SrWO4, (010) film, about 12 Å thick (on the ordered crystal's own axes), with S for the outermost O by HSE => ionization potential 7.0 eV
tetragonal O<sub>4</sub>SiZn<sub>2</sub> (101) (I-42m, #121), O-terminated, with Zn beneath, from the bulk band edges by HSE => surface ionization energy 8.3 eV
hexagonal AlCOSc (10-10) (P6<sub>3</sub>mc, #186) by r²SCAN => surface ionization energy 4.2 eV
LiPF6·3H2O (P63mc), (10-10) surface by r²SCAN+rVV10 => surface ionization energy 8.8 eV
orthorhombic BaBiClO<sub>2</sub> (130) (Cmcm, #63), BiO<sub>2</sub>Cl-terminated, with Ba beneath, from the bulk band edges by HSE => surface ionization energy 5.6 eV
RbCaSb (P4/nmm), (100) surface, 16.0 Å film by GGA-PBEsol => surface ionization energy 3.5 eV
trigonal F<sub>6</sub>Li<sub>2</sub>Te (10-10) (P-31m, #162), film thickness 13.1 Å by HSEsol => surface ionization energy 7.3 eV
orthorhombic CaO<sub>2</sub> (110) (Pna2<sub>1</sub>, #33), O-terminated, with O and CaO beneath, from the bulk band edges by HSE => surface ionization energy 6.0 eV
rhombohedral Ba<sub>3</sub>In<sub>4</sub>O<sub>9</sub> (01-12) (R32, #155), terminated by a half layer of BaO, with O beneath, from the bulk band edges by HSE => surface ionization energy 5.0 eV
(001) Au2 Ba1 Si1 Te4 surface (I222, no. 23), AuTe2-terminated, with BaSi beneath, from the bulk band edges by HSE => surface ionization energy 4.8 eV